First-principles data

GGA-PBEsol run on Zr6FeIn2 [P-62m] finished: lowest Γ-point phonon frequency excluding acoustic modes (imaginary reported as negative) = 60.81 cm⁻¹
r2SCAN+rVV10 with HSE06 band edges run on Ba2TeSe2 [I4/mmm], P on the Se site, in the growth environment that most promotes this defect finished: formation energy in the +1 charge state with the Fermi level at the valence band maximum = 2.07 eV, formation energy in the 0 charge state with the Fermi level at the valence band maximum = 2.27 eV, formation energy in the -1 charge state with the Fermi level at the valence band maximum = 3.03 eV
GGA-PBEsol run on AuAsO2 [P2_1/m], (001) in-plane biaxial strain of +1.6%, no out-of-plane cell relaxation finished: lowest Γ-point phonon frequency excluding acoustic modes (imaginary reported as negative) = 28.75 cm⁻¹, ε∞ (isotropic average) = 7.735, directionally averaged long-wavelength refractive index = 2.781
r²SCAN run on Cd3Zn/amorphous Al2O3 stack (remark: a learned potential made the glass) finished: work function of the separated electrode = 3.843 eV, work of separation W_sep without relaxation = 0.517 J/m^2
r²SCAN run on BaSrCu4 [Immm] finished: color coordinate L* = 76, a* (CIELAB colour) = 0.00, yellowness (b*) = 2, chroma C* = 2
r2SCAN with HSE06 band edges run on LaCuHf2N4 [Cmcm], Hf monovacancy, equilibrated with the crystal's decomposition phases finished: formation energy in the -3 charge state with the Fermi level at the valence band maximum = 5.14 eV, formation energy in the -4 charge state with the Fermi level at the valence band maximum = 6.06 eV
r²SCAN run on Tl2U2O7 [Imma] finished: Tl 6s orbital occupancy per atom = 1.8, thallium 6s band centre (filled states only, valence band top at zero) = -2.59 eV, Tl 6p orbital occupancy per atom = 0.5, thallium 6p band centre (filled states only, valence band top at zero) = -2.94 eV, U 6d orbital occupancy per atom = 1.7, uranium 6d band centre (filled states only, valence band top at zero) = -3.44 eV
HSE06+SOC run on SrBiO3 [C2/c] finished: conductivity-to-relaxation-time ratio (undoped, most conductive direction, 900 K) = 0.0063 ×10¹⁸ per Ω m s, second-largest eigenvalue of the σ/τ tensor at zero doping and 900 K = 0.0048 ×10¹⁸ per Ω m s, smallest principal value of intrinsic σ/τ at 900 K = 0.0045 ×10¹⁸ per Ω m s
HSE run on Mg3RhGa2 [Immm] (remark: doubtful: it relaxed to a cell whose proportions differ from the given one's by over 8%) finished: ΔEf = -0.4 eV per atom
r2SCAN+rVV10 run on brucite magnesium dihydroxide [P-3m1] finished: calculated density = 2.47 g/cm3, E_compound − E_competing phases = -21 meV/atom, E_coh per atom = 4.35 eV per atom [observed: density = 2.36 g/cm³ (hexagonal, 298 K), cohesive energy = 2005.9 kJ/mol (298.15 K, atomisation enthalpy at 298 K)]
r²SCAN run on Ni4As3Se5 [R3] finished: density of electronic states at εF = 0.40 per eV per atom
r2SCAN with HSE06 band edges run on CoGeTe [Pbca], Te monovacancy, in the growth environment that most promotes this defect finished: formation energy (EF = Eg/2) = 2.56 eV
r2SCAN+rVV10 with HSE06 band edges run on InAl3Sb4 [P-43m], Al monovacancy, in the growth environment that most promotes this defect (remark: further charges may be stable) finished: formation energy in the -3 charge state with the Fermi level at the valence band maximum = 4.41 eV
r2SCAN and r2SCAN+rVV10 run on Sr3GaP3 [Cmce] finished: electronic part of the relative permittivity (εel) = 7.63, ionic part of the relative permittivity = 8.49, refractive index n = 2.76, birefringence = 0.128, below-gap reflectance = 0.219, high-frequency polarizability α∞ = 30.4 Å³ per formula unit
r2SCAN+rVV10 run on Cs3La2YSe6 [C2/m] finished: formation energy relative to the convex hull = 6 meV/atom, E_coh per atom = 4.69 eV per atom, calculated density = 4.97 g/cm3
r²SCAN run on La2Ni3Si5 [Ibam] finished: average Bader volume per La atom = 19.6 Å^3, average Bader volume per Ni atom = 14.4 Å^3, average Bader volume per Si atom = 16.0 Å^3
r²SCAN run on Ti6SnBi2 [P-62m] finished: titanium 3d density of states at the Fermi energy per eV per titanium atom = 0.53, tin 5s density of states at the Fermi energy per eV per tin atom = 0.002, tin 5p density of states at the Fermi energy per eV per tin atom = 0.028, bismuth 6s density of states at the Fermi energy per eV per bismuth atom = 0.001, bismuth 6p density of states at the Fermi energy per eV per bismuth atom = 0.030
r²SCAN run on CoPd5 [C2/m] finished: calculated density = 11.28 g/cm3, E_compound − E_competing phases = 14 meV/atom, E_coh per atom = 4.21 eV per atom, N(EF) = 0.89 per eV per atom
r2SCAN+rVV10 run on LiTlCe2S4 [Cmcm] finished: formation energy relative to the convex hull = 26 meV/atom, E_coh per atom = 4.97 eV per atom, calculated density = 5.00 g/cm3, heat of formation with spin-orbit effects included = -1.830 eV per atom
r²SCAN run on KNaPrTaO5 [P4/nmm] finished: K RMS displacement per axis at 298 K = 0.160 Å, Na RMS displacement per axis at 298 K = 0.095 Å, Pr RMS displacement per axis at 298 K = 0.074 Å, Ta RMS displacement per axis at 298 K = 0.068 Å, O RMS displacement per axis at 298 K = 0.098 Å
r²SCAN run on Mg6NiIn2 [P-62m] finished: bare Drude plasma energy = 5.32 eV, lowest principal unscreened plasma frequency = 5.10 eV, lowest bulk plasmon energy = 11.58 eV, LSPR quality factor −ε′/ε″ (λ = 633 nm) = 0.66, αs (opaque sample) = 25 %, luminous transmittance T_lum for a 10 nm thin film = 14 %
GGA-PBEsol run on antiperovskite Sc3InN finished: DOS near EF (about ±0.4 eV) = 0.455 states/eV per atom
GGA-PBEsol run on Ag2GaS3(010) surface [Cc], 12.0 Å thick film finished: surface formation energy = 0.5 J/m^2
r²SCAN run on Sc2Ni3In5 [Cmc2_1] finished: average volume per atom = 18 Å³/atom